Calculations on SnGaV4C2 (P-6m2) with r2SCAN meta-GGA yield a unit cell volume (8 atoms) of 100.4 Å³.